Calculated properties

YRe4B4 in P42/nmc; r²SCAN; reflectance (450 nm): 51 %; reflectance (550 nm): 56 %; reflectance (633 nm): 57 %; reflectance (650 nm): 56 %
ScZr$_6$In in P$\bar{6}$m2, No. 187; r²SCAN; reflectance (450 nm): 56 %; reflectance (550 nm): 58 %; reflectance (633 nm): 59 %; reflectance (650 nm): 59 %
Sc$_2$PdAu in Fm$\bar{3}$m, No. 225; r²SCAN; reflectance (450 nm): 23 %; reflectance (550 nm): 34 %; reflectance (633 nm): 57 %; reflectance (650 nm): 59 %
YRhBi in P$\bar{6}$2m, No. 189; r²SCAN; reflectance (450 nm): 48 %; reflectance (550 nm): 43 %; reflectance (633 nm): 44 %; reflectance (650 nm): 45 %